Computed values

formula & symmetry & functional & result \\
\hline
Ga4MgYb & No. 187 & DFT-r2SCAN & plasma energy 3.10 eV; root mean square (RMS) electron velocity on the Fermi surface 5.53 ×10⁵ m/s; bulk resistivity × electron mean free path 30.7 ×10⁻¹⁶ Ω m²; minimum plasma frequency 2.17 eV; maximum plasma frequency 3.48 eV; best-axis ρλ 25.1 ×10⁻¹⁶ Ω m² \\
ZnCuCoLa2 & No. 11 & DFT-r2SCAN & density 7.14 g cm⁻³ \\